Calculated properties

Compound; Space group; Theory; Result
rhombohedral TaKBr₃Cl₃; R3m, no. 160; r2SCAN+rVV10; "electric field gradient Vzz at K -0.44 ×10²¹ V/m²; EFG asymmetry (K) 0.00; magnitude of the K quadrupole coupling constant 0.639 MHz; highest zero-field quadrupole resonance frequency of the K nuclei 0.320 MHz; electric field gradient Vzz at Ta 0.37 ×10²¹ V/m²; EFG asymmetry (Ta) 0.00"
filled skutterudite Os₄NdAs₁₂; -; r2SCAN; "electric field gradient Vzz at Nd 0.00 ×10²¹ V/m²; electric field gradient Vzz at As -14.9 ×10²¹ V/m²; EFG asymmetry (As) 0.48; magnitude of the As quadrupole coupling constant 112 MHz; highest zero-field quadrupole resonance frequency of the As nuclei 58.0 MHz"
monoclinic InLa₂TlO₆; P2₁/c, no. 14; r2SCAN; "electric field gradient Vzz at Tl 6.83 ×10²¹ V/m²; EFG asymmetry (Tl) 0.51; electric field gradient Vzz at La -14.9 ×10²¹ V/m²; EFG asymmetry (La) 0.49; magnitude of the La quadrupole coupling constant 74.0 MHz; highest zero-field quadrupole resonance frequency of the La nuclei 15.5 MHz"
trigonal In₂Sc₄O₉; P3̄c1, no. 165; r2SCAN; "electric field gradient Vzz at In 4.90 ×10²¹ V/m²; EFG asymmetry (In) 0.00; magnitude of the In quadrupole coupling constant 91.5 MHz; highest zero-field quadrupole resonance frequency of the In nuclei 15.3 MHz"
monoclinic In₂LaLiBr₆; P2₁/c, no. 14; r2SCAN+rVV10; "electric field gradient Vzz at Li -0.013 ×10²¹ V/m²; EFG asymmetry (Li) 0.79; magnitude of the Li quadrupole coupling constant 0.012 MHz; highest zero-field quadrupole resonance frequency of the Li nuclei 0.007 MHz; electric field gradient Vzz at La -1.81 ×10²¹ V/m²; EFG asymmetry (La) 0.49"
rhombohedral AgAsS₂O₈; R3̄, no. 148; r2SCAN; "electric field gradient Vzz at S -3.00 ×10²¹ V/m²; EFG asymmetry (S) 0.00; magnitude of the S quadrupole coupling constant 5.04 MHz; highest zero-field quadrupole resonance frequency of the S nuclei 2.52 MHz"
orthorhombic CoScB₂; Pnma, no. 62; r2SCAN; "electric field gradient Vzz at Sc -1.94 ×10²¹ V/m²; EFG asymmetry (Sc) 0.27; magnitude of the Sc quadrupole coupling constant 10.3 MHz; highest zero-field quadrupole resonance frequency of the Sc nuclei 2.20 MHz; electric field gradient Vzz at Co -4.59 ×10²¹ V/m²; EFG asymmetry (Co) 0.45"
hexagonal Cd₃Li; P6₃/mmc, no. 194; r2SCAN; "electric field gradient Vzz at Li 0.01 ×10²¹ V/m²; electric field gradient Vzz at Cd -0.87 ×10²¹ V/m²; EFG asymmetry (Cd) 0.48"
tetragonal Au₄Cu₂Y; I4/mmm, no. 139; r2SCAN; "electric field gradient Vzz at Y 1.58 ×10²¹ V/m²; EFG asymmetry (Y) 0.01; electric field gradient Vzz at Cu -0.18 ×10²¹ V/m²; magnitude of the Cu quadrupole coupling constant 0.965 MHz; highest zero-field quadrupole resonance frequency of the Cu nuclei 0.483 MHz"
orthorhombic Al₃Zn₃Sc₂; Pmmm, no. 47; r2SCAN; electric field gradient Vzz at Sc 0.01 ×10²¹ V/m²
BaLaCuS3; Pnma; r2SCAN+rVV10; "electric field gradient Vzz at Ba 2.02 ×10²¹ V/m²; EFG asymmetry (Ba) 0.17; magnitude of the Ba quadrupole coupling constant 11.5 MHz; highest zero-field quadrupole resonance frequency of the Ba nuclei 5.78 MHz; electric field gradient Vzz at La 6.45 ×10²¹ V/m²; EFG asymmetry (La) 0.26"
CaLa2ScBi4; P2/m; r2SCAN+rVV10; "electric field gradient Vzz at Ca 0.12 ×10²¹ V/m²; EFG asymmetry (Ca) 0.29; magnitude of the Ca quadrupole coupling constant 0.121 MHz; highest zero-field quadrupole resonance frequency of the Ca nuclei 0.026 MHz; electric field gradient Vzz at Sc -0.42 ×10²¹ V/m²; EFG asymmetry (Sc) 0.35"